Computed values

Compound	Symmetry	Functional	Result
ZnTlAs	No. 194	r2SCAN	unit cell volume 152.4 Å³; number of formula units Z 2
Ti$_{3}$Ni$_{2}$Al	No. 123	r2SCAN	unit cell volume 85.80 Å³; number of atoms in the cell 6